Simulation summary

Crystal; Symmetry; Case; Method; Remark; Result
AgCN₄H₄; P1̄, #2; n-type carriers; r²SCAN+SOC; -; (S²σ/τ)_max at T = 300 K subject to abs(S) ≥ 100 μV/K 9.7 ×10¹⁰ W/(m K² s)
Sn4Te3Se; Cmmm; holes; HSE06+SOC; -; "largest ratio of power factor to scattering time at 300 K 24 ×10¹⁰ W/(m K² s); largest ratio of power factor to scattering time at 600 K 69 ×10¹⁰ W/(m K² s); largest ratio of power factor to scattering time at 900 K 110 ×10¹⁰ W/(m K² s)"
thallium thulium selenide TlTmSe₂; R3̄m, #166; n-type carriers; HSE06 hybrid DFT; -; "largest ratio of power factor to scattering time at 300 K 15 ×10¹⁰ W/(m K² s); largest ratio of power factor to scattering time at 600 K 41 ×10¹⁰ W/(m K² s); largest ratio of power factor to scattering time at 900 K 79 ×10¹⁰ W/(m K² s)"
antifluorite Mg₂C; -; n-type carriers; HSE06+SOC; -; "largest ratio of power factor to scattering time at 300 K 6.8 ×10¹⁰ W/(m K² s); largest ratio of power factor to scattering time at 600 K 19 ×10¹⁰ W/(m K² s); largest ratio of power factor to scattering time at 900 K 34 ×10¹⁰ W/(m K² s)"
potassium gallium hydride KGaH₄; Pnma, #62; n-type carriers; HSE06+SOC; -; "largest ratio of power factor to scattering time at 300 K 22 ×10¹⁰ W/(m K² s); largest ratio of power factor to scattering time at 600 K 42 ×10¹⁰ W/(m K² s); largest ratio of power factor to scattering time at 900 K 54 ×10¹⁰ W/(m K² s)"
Sr₃Sc₂TeO₉; P3̄m1, #164; n-type carriers; HSE06+SOC; -; (S²σ/τ)_max at T = 300 K subject to abs(S) ≥ 100 μV/K 3.4 ×10¹⁰ W/(m K² s)
TlH₂PO₄; P2₁/c, #14; n-type carriers; r²SCAN+SOC; -; "largest ratio of power factor to scattering time at 300 K 8.8 ×10¹⁰ W/(m K² s); largest ratio of power factor to scattering time at 600 K 17 ×10¹⁰ W/(m K² s); largest ratio of power factor to scattering time at 900 K 26 ×10¹⁰ W/(m K² s)"
copper indium zirconium sulfide CuInZrS₃; Cmcm, #63; free holes; r²SCAN+SOC; The undoped crystal's own electrons and holes change the coefficient by 10 μV/K or more up to 10¹⁸ per cm³ at 600 K and up to 10¹⁹ at 900 K, and the second set's often at heavier doping and lower temperature too. Those values hang on the gap, and on giving electrons and holes the same relaxation time. r2SCAN usually makes a gap too narrow. HSE06 gives these bands a gap of 1.14 eV; "largest ratio of power factor to scattering time at 300 K 7.5 ×10¹⁰ W/(m K² s); largest ratio of power factor to scattering time at 600 K 18 ×10¹⁰ W/(m K² s); largest ratio of power factor to scattering time at 900 K 32 ×10¹⁰ W/(m K² s)"
barium titanium oxide BaTi₂O₅; C2/m, #12; n-type carriers; HSE06+SOC; -; "largest ratio of power factor to scattering time at 300 K 4.7 ×10¹⁰ W/(m K² s); largest ratio of power factor to scattering time at 600 K 12 ×10¹⁰ W/(m K² s); largest ratio of power factor to scattering time at 900 K 20 ×10¹⁰ W/(m K² s)"
AuAlTe2; Ibam; holes; r²SCAN+SOC; -; (S²σ/τ)_max at T = 600 K subject to abs(S) ≥ 100 μV/K 10 ×10¹⁰ W/(m K² s)
Ca₄(CN₂)N₂; Pnma, #62; free holes; HSE06+SOC; -; "largest ratio of power factor to scattering time at 300 K 10 ×10¹⁰ W/(m K² s); largest ratio of power factor to scattering time at 600 K 13 ×10¹⁰ W/(m K² s); largest ratio of power factor to scattering time at 900 K 14 ×10¹⁰ W/(m K² s)"
rubidium chromium oxide Rb₂Cr₂O₇; C2/c, #15; free holes; HSE06+SOC; The holes are so heavy that they may hop rather than move in bands, which the calculation assumes; "largest ratio of power factor to scattering time at 300 K 3.8 ×10¹⁰ W/(m K² s); largest ratio of power factor to scattering time at 600 K 3.9 ×10¹⁰ W/(m K² s); largest ratio of power factor to scattering time at 900 K 3.7 ×10¹⁰ W/(m K² s)"